First-principles data

At the DFT-r2SCAN level, CaSiF₆ (space group R-3) (remark: doubtful: it relaxed to a cell whose proportions differ from the given one's by over 8%) shows an optical transition energy (median) of 18.30 eV.